antiperovskite Sr3NSb (#221), +2.4% equibiaxial strain in (111), other strain components zero / PBEsol / strain energy 11.38 meV/atom / mean in-plane stress σ∥ (positive = tensile) 2.730 GPa
CdCl2 (cadmium dichloride) (#166), +1.2% isotropic strain within the (0001) plane / PBE+D3(BJ) / wavenumber of the lowest-lying optical phonon at the Brillouin zone centre (negative if imaginary) 125.8 cm-1 / lattice thermal conductivity (κxx + κyy + κzz)/3 at 300 K 2.049 W/m-K / κ_lat ⊥ c at 300 K 2.679 W/m-K / directionally averaged lattice thermal conductivity at 300 K without isotope scattering 2.060 W/m-K
PbAu2Cl4 (#2) / HSE06 / E_f -0.7 eV atom⁻¹
LuCuCd2Se4 (#156), temperature: 300, bands: hse06, carriers: electrons, doping: 19 / perturbation theory (r2SCAN) / ε∞ used in AMSET 7.4